DFT results

According to DFT-PBEsol, Ru₂Rh₂Co (space group Immm) has a volume of the conventional unit cell (10 atoms) of 128.2 Å³.
According to DFT (r2SCAN), SmLuS₃ (space group Cmcm) has a unit cell volume of 451.2 Å³ and a number of atoms in the cell of 20.
According to DFT (r2SCAN), Pd8SnGe2 (space group Immm) has a conventional cell volume (22 atoms) of 343.4 Å³.
At the DFT-PBEsol level, CdAs₂PbO₆ (space group R3) shows a volume of the unit cell (hexagonal axes) of 492.6 Å³ and a number of formula units Z of 3.
At the DFT (r2SCAN) level, full-Heusler Co₂FeAl shows a unit-cell volume of 180.6 Å³ and a number of formula units Z of 4.
According to DFT-PBE, lautite (CuAsS) (space group Pnma) has a unit cell volume (12 atoms) of 239.5 Å³.
At the SevenNet-l3i5 (machine-learned potential) level, PbHfO3 (space group Cm) shows a unit-cell volume (20 atoms) of 292.7 Å³ and a volume per atom of 14.64 Å³.
At the MACE-MPA-0 (machine-learned potential) level, Hf2GeSiO8 (space group I-4m2) shows a unit cell volume (24 atoms) of 274.5 Å³.
According to DFT-PBE, Mn₂PdZn (space group P4/mmm) has a cell volume V (Z = 1) of 58.31 Å³ and a volume per atom of 14.58 Å³.
According to DFT (r2SCAN), NiRh₃B₂ (space group Ibam) has a unit cell volume (Z = 4) of 271.4 Å³ and a volume per atom of 11.31 Å³.
According to DFT-PBE, ordered Si₀.₅Ge₀.₅ (space group R-3m) has a volume of the unit cell (hexagonal axes) of 265.1 Å³, a number of atoms in the cell of 12 and a volume per atom of 22.09 Å³.
According to DFT (r2SCAN), Pd₅Zn₂₁ (space group Fmm2) has a unit cell volume (104 atoms) of 1471 Å³.
At the r2SCAN+D3(BJ) level, ordered AlP₀.₅As₀.₅ (space group R3m) shows a conventional cell volume (hexagonal axes) of 513.8 Å³, a number of atoms in the cell of 24 and a volume per atom of 21.41 Å³.
At the r2SCAN+rVV10 level, CH₃NH₃TlGe₂Cl₆ (space group P1) shows a cell volume V (17 atoms) of 324.2 Å³.
According to r2SCAN+D3(BJ), TiPtTe₄ (space group P2/m) has a unit cell volume of 161.1 Å³, a number of atoms in the cell of 6 and a volume per atom of 26.84 Å³.
At the vdW-DF level, Ca₈Sb₄OH₂ (space group I4/mmm) shows a cell volume (Z = 2) of 758.9 Å³ and a volume per atom of 25.30 Å³.